Task: estimate the PBEsol+DMFT result for orthorhombic Sc2NiZnSi2 (space group Pmm2, no. 25).
Answer: electronic heat capacity coefficient 7.620 mJ/(mol K²)

Task: estimate the PBEsol+DMFT result for orthorhombic Zr2CrMnCo2 (space group Cmcm, no. 63) (under biaxial strain of +3% in the (100) plane).
Answer: electronic heat capacity coefficient 51.552 mJ/(mol K²)

Task: estimate the PBEsol+DMFT result for cubic GaFe (space group Pm-3m, no. 221).
Answer: electronic heat capacity coefficient 13.782 mJ/(mol K²)

Q: What does PBEsol+DMFT give for tetragonal cobalt digermanide (CoGe2) (space group I4/mcm, no. 140)?
A: The electronic heat capacity coefficient is 3.993 mJ/(mol K²).

Task: estimate the PBEsol+DMFT result for cubic Li2RhIn (space group F-43m, no. 216).
Answer: electronic heat capacity coefficient 3.488 mJ/(mol K²)

Task: estimate the PBEsol+DMFT result for the (110) tetragonal TaPd surface (space group P4/nmm, no. 129) (film thickness 4.6 Å).
Answer: electronic heat capacity coefficient 7.046 mJ/(mol K²)

Q: What does PBEsol+DMFT give for tetragonal Fe5Ni (space group P4/mmm, no. 123) (uniaxial strain ∥ [001]: -1.5%) (remark: not the ground state)?
A: The electronic heat capacity coefficient is 139.56 mJ/(mol K²).

Q: What does PBEsol+DMFT give for Rh2In3 (space group P-3m1) (-1.6% uniaxial strain along [0001])?
A: The electronic heat capacity coefficient is 8.020 mJ/(mol K²).